DFT results

[r²SCAN+U] NiPdPt₂O₆ (No. 65): shear modulus = 68.1 GPa, Young's modulus E = 185 GPa, Poisson ratio = 0.36, ρ = 9.75 g/cm^3, B = 218 GPa, universal elastic anisotropy index = 1.8
[r²SCAN+rVV10] Sr₂In₂Bi₂P (No. 12): shear modulus = 19.0 GPa, Young's modulus E = 49.0 GPa, Poisson ratio = 0.29, ρ = 6.63 g/cm^3, B = 38.2 GPa, universal elastic anisotropy index = 1.5